HSE06+D3 gives C₂₈H₃₀O₂S₂ in P1̄, No. 2 (at 4 GPa) a maximum distance from O to its first-shell neighbors of 1.215 Å and a volume strain εV of -17.71 %.